DFT results

| crystal | theory | energy change from the start [eV] |
|---|---|---|
| Si: the Si(001) surface with 1 B, 2 Cl and 1 H added, structure 5a9f61 | PBEsol | -1.09 |
| SiC: 4H-SiC with 2 N added and 3 C removed, in charge state +2, structure 82772c | r2SCAN meta-GGA | -0.37 |